Calculated properties

Within r²SCAN+DMFT at 600 K, layered perovskite RuSr2O4 is found to have a magnetic ions' share of the states at the poorer edge of the gap by DMFT, taken as 0 if there is no gap or a wide band sets it of 0.00 %.
tetragonal Co3Ti [I4/mmm, #139] (double counting: fixed, bands: r2scan, kelvin: 600) was studied in r²SCAN+DMFT at 600 K with a fixed double counting, where its magnetic ions' share of the states at the poorer edge of the gap by DMFT, taken as 0 if there is no gap or a wide band sets it equals 0.00 %.
Within PBEsol+DMFT at 600 K, B1 MnO (double counting: following, bands: pbesol, kelvin: 600) is found to have a magnetic ions' share of the states at the poorer edge of the gap by DMFT, taken as 0 if there is no gap or a wide band sets it of 0.00 %.